DFT results

| Compound | Space group | Functional | Result |
|---|---|---|---|
| monoclinic Sb5O7F | #12 | r2SCAN+rVV10 | F 2p electron count per atom (filled states) 5.7; band center ε_2p − E_VBM of occupied F states -3.13 eV |
| monoclinic BaZrBr6 | #12 | r2SCAN+rVV10 | Ba 5p electron count per atom (filled states) 6.0; band center ε_5p − E_VBM of occupied Ba states -11.91 eV; Zr 4d electron count per atom (filled states) 2.5; Br 4p electron count per atom (filled states) 5.5; band center ε_4p − E_VBM of occupied Br states -1.56 eV |
| FeIn2SbO7 | Imma | r2SCAN+U | Fe 3d electron count per atom (filled states) 5.6; band center ε_3d − E_VBM of occupied Fe states -5.82 eV; In 5s electron count per atom (filled states) 0.6; band center ε_5s − E_VBM of occupied In states -5.67 eV; In 5p electron count per atom (filled states) 0.7; band center ε_5p − E_VBM of occupied In states -4.05 eV |
| rhombohedral ordered In0.5Ga0.5CrO3 | #146 | r2SCAN+U | Ga 4p electron count per atom (filled states) 0.7; band center ε_4p − E_VBM of occupied Ga states -4.44 eV; Cr 3d electron count per atom (filled states) 4.1; band center ε_3d − E_VBM of occupied Cr states -2.18 eV; O 2p electron count per atom (filled states) 5.0; band center ε_2p − E_VBM of occupied O states -3.35 eV |
| tetragonal CrTiV2O10 | #115 | r2SCAN+rVV10 | O 2p electron count per atom (filled states) 4.7; band center ε_2p − E_VBM of occupied O states -2.59 eV |
| tetragonal Rh4AuAl5 | #123 | r2SCAN meta-GGA | Rh 4d electron count per atom (filled states) 8.5; barycentre of the filled part of the Rh 4d band referenced to the Fermi energy -3.50 eV; Au 5d electron count per atom (filled states) 9.6; barycentre of the filled part of the Au 5d band referenced to the Fermi energy -5.98 eV; Al 3p electron count per atom (filled states) 2.1; barycentre of the filled part of the Al 3p band referenced to the Fermi energy -4.87 eV |
| Rb2MnV2O6Cl2 | Iba2 | r2SCAN+U | Rb 4p electron count per atom (filled states) 6.0; band center ε_4p − E_VBM of occupied Rb states -9.37 eV; Mn 3d electron count per atom (filled states) 5.1; band center ε_3d − E_VBM of occupied Mn states -2.48 eV; V 3d electron count per atom (filled states) 2.9; band center ε_3d − E_VBM of occupied V states -4.16 eV |
| Hf6MoAl | I4/mmm | r2SCAN meta-GGA | Hf 5d electron count per atom (filled states) 3.0; barycentre of the filled part of the Hf 5d band referenced to the Fermi energy -1.58 eV; Mo 4d electron count per atom (filled states) 5.5; barycentre of the filled part of the Mo 4d band referenced to the Fermi energy -1.55 eV; Al 3p electron count per atom (filled states) 2.4; barycentre of the filled part of the Al 3p band referenced to the Fermi energy -2.62 eV |